PET-OMAD-S (machine-learned potential) run on TiNbC2 [R-3m, rhombohedral] finished: conventional cell volume (hexagonal axes, Z = 3) = 125.5 Å³
PBEsol run on KPb [P4/mmm, tetragonal] finished: unit cell volume = 67.48 Å³, number of formula units Z = 1
PBEsol run on MnNi3Ga2 [P-3m1, trigonal] finished: unit cell volume = 70.40 Å³, number of formula units Z = 1
GAM run on LiICl2 [P6_3/mmc, hexagonal] finished: unit cell volume = 230.9 Å³, number of atoms in the cell = 8
SevenNet-l3i5+D3(BJ) (machine-learned potential) run on KNa2As [Fm-3m] finished: unit cell volume = 383.6 Å³, number of atoms in the cell = 16
PET-MAD-S 1.6 (machine-learned potential) run on BeZnSn2As4 [I-4, tetragonal] finished: volume of the unit cell = 380.0 Å³, number of atoms in the cell = 16
MACE-MPA-0 (machine-learned potential) run on SrTi3O7 [P21/m] finished: unit-cell volume = 278.3 Å³, number of formula units Z = 2
vdW-DF-cx run on Li4Ta7Nb5O32 [P1, triclinic] finished: cell volume V (48 atoms) = 547.7 Å³
SevenNet-0 (machine-learned potential) run on RuNbO4 [Cmmm, orthorhombic] finished: volume of the unit cell (Z = 2) = 139.1 Å³, volume per atom = 11.59 Å³
r2SCAN run on BaFe2Se2S2 [Cm, monoclinic] finished: unit cell volume (Z = 2) = 345.4 Å³
LDA run on SrMg4Zr [P-6m2, hexagonal] finished: unit cell volume = 298.1 Å³, number of formula units Z = 2
PBEsol run on MnP-type NiSi finished: unit-cell volume = 94.45 Å³, number of formula units Z = 4
r2SCAN run on Mn4Zn3GaGe4 [Amm2] finished: cell volume V (24 atoms) = 357.2 Å³
PBE run on InB2Sb3 [Imm2] finished: unit-cell volume (12 atoms) = 278.5 Å³
r2SCAN run on RuOsVO6 [P4_2nm, tetragonal] finished: cell volume V (18 atoms) = 187.6 Å³
MS-B86bl run on In3As2Sb [P-3m1, trigonal] finished: cell volume V = 148.6 Å³, number of formula units Z = 1